Simulation summary

AgIn4Ga [I4/mcm]
functional: r2SCAN
worst-axis ρ_0λ: 13.8 ×10⁻¹⁶ Ω m²

Ti3MnGa2C2 [P3m1, no. 156]
functional: r2SCAN
principal component of the electric field gradient at the manganese site: -1.02 ×10²¹ V/m²
manganese electric field gradient (EFG) asymmetry parameter: 0.00
Mn quadrupolar coupling constant C_Q (absolute value): 8.11 MHz
highest Mn NQR frequency: 2.43 MHz

NaLiS [P4/nmm, no. 129], electrons
functional: HSE06+SOC
300 K Seebeck coefficient when doped to 1e+18 carriers per cubic centimeter: -348 μV/K
300 K Seebeck coefficient when doped to 1e+19 carriers per cubic centimeter: -164 μV/K
300 K Seebeck coefficient when doped to 1e+20 carriers per cubic centimeter: -46 μV/K

LiCuPdO4 [Imma]
functional: r2SCAN
formation energy from the elements: -0.97 eV per atom

TaO [R-3m, no. 166], under 8 GPa
functional: LDA
remark: without LO-TO splitting
ω_max(Γ): 393 cm⁻¹

PdPt2Te2 [P-1]
functional: r2SCAN
principal component of the electric field gradient at the palladium site: 3.69 ×10²¹ V/m²
palladium electric field gradient (EFG) asymmetry parameter: 0.71
Pd quadrupolar coupling constant C_Q (absolute value): 59.0 MHz
highest Pd NQR frequency: 16.4 MHz

CoSi [Pnma, no. 62]
functional: HSE12
calculated band gap: 0.00 eV

Bi4V2O11 [P1, no. 1]
functional: r²SCAN+rVV10
nearest-neighbour V–O distance: 1.65 angstrom
nearest-neighbour Bi–O distance: 2.09 angstrom

C11H16N2O6Zn [P1, no. 1], electrons
functional: r²SCAN+SOC
remark: The electrons are so heavy that they may hop rather than move in bands, which the calculation assumes
600 K Seebeck coefficient when doped to 1e+18 carriers per cubic centimeter: -752 μV/K
600 K Seebeck coefficient when doped to 1e+19 carriers per cubic centimeter: -554 μV/K
600 K Seebeck coefficient when doped to 1e+20 carriers per cubic centimeter: -354 μV/K
600 K Seebeck coefficient when doped to 1e+21 carriers per cubic centimeter: -146 μV/K

Cu2ZnSiTeSe3 [Cm, no. 8]
functional: HSE06+SOC
intrinsic S at 900 K: -390 μV/K

Rb2NaTiOF5 [I4mm, no. 107]
functional: r2SCAN
average volume per atom: 15.2 Å^3/atom

Ba3Sr3Te2Se4 [C2, no. 5]
functional: optB88-vdW
formation energy from the elements: -2.19 eV per atom

Ag2Zn3F8 [C2/m, no. 12]
functional: r2SCAN
C11: 72.7 GPa
C12: 48.8 GPa
C13: 55.9 GPa
C22: 97.7 GPa
C23: 59.9 GPa
C33: 103 GPa

Sr2Zn2O2TeS [P3m1, no. 156]
functional: r2SCAN
ratio of bulk to shear moduli (K/G): 2.00
longitudinal wave velocity: 4.51 km s⁻¹
S-wave velocity V_S: 2.47 km s⁻¹
average acoustic velocity: 2.75 km s⁻¹
θ_Debye: 296 K
minimum lattice thermal conductivity κ_min: 0.68 W/(m·K)

double perovskite NaCa2IO6, Ca vacancy (V_Ca)
functional: r²SCAN with HSE06 band edges
(+3/+2) thermodynamic transition level above the valence band edge: 0.37 eV
(+3/+2) thermodynamic transition level below the conduction band edge: 4.52 eV
(+2/+1) thermodynamic transition level above the valence band edge: 0.79 eV
(+2/+1) thermodynamic transition level below the conduction band edge: 4.10 eV
(-1/-2) thermodynamic transition level above the valence band edge: 2.19 eV
(-1/-2) thermodynamic transition level below the conduction band edge: 2.69 eV

La2YZrP4 [P2/m, no. 10]
functional: r2SCAN
C46: 22.3 GPa

Ca3NiSi2 [Pnma]
functional: r2SCAN
density of states at the Fermi energy: 0.63 per eV per atom

In3AsS3 [Cm, no. 8]
functional: HSE06+SOC
undoped electrical conductivity over relaxation time along the best-conducting direction at 900 K: 0.0049 ×10¹⁸ per Ω m s
undoped electrical conductivity over relaxation time along the second principal axis at 900 K: 0.0029 ×10¹⁸ per Ω m s
smallest principal value of intrinsic σ/τ at 900 K: 0.0021 ×10¹⁸ per Ω m s

KCa(CO3)F [P-6m2]
functional: r2SCAN
n(K 3p) per atom summed over filled states: 6.0
occupied K 3p band center relative to the valence band maximum: -11.69 eV
n(C 2p) per atom summed over filled states: 1.4
occupied C 2p band center relative to the valence band maximum: -5.77 eV
n(O 2p) per atom summed over filled states: 4.9
occupied O 2p band center relative to the valence band maximum: -2.97 eV

BaPd2Ga5 [Immm, no. 71]
functional: r2SCAN
B_0: 68 GPa

C7H6O3S [P21/c, no. 14]
functional: r²SCAN+rVV10
n(C 2p) per atom summed over filled states: 2.5
occupied C 2p band center relative to the valence band maximum: -5.54 eV
n(H 1s) per atom summed over filled states: 0.7
occupied H 1s band center relative to the valence band maximum: -5.89 eV
n(O 2p) per atom summed over filled states: 4.3
occupied O 2p band center relative to the valence band maximum: -4.37 eV

Sn3As2S6 [P-3, no. 147], holes
functional: HSE06+SOC
300 K Seebeck coefficient when doped to 1e+18 carriers per cubic centimeter: 314 μV/K
300 K Seebeck coefficient when doped to 1e+19 carriers per cubic centimeter: 136 μV/K
300 K Seebeck coefficient when doped to 1e+20 carriers per cubic centimeter: 38 μV/K

YTh3N [Pm-3m]
functional: r2SCAN
G: 44 GPa
Young modulus: 111 GPa

Zn(NH3)2Se4 [P21, no. 4]
functional: HSE06+SOC
equilibrium electron-hole pair density of the undoped crystal at 900 K: 3.2e+15 cm^-3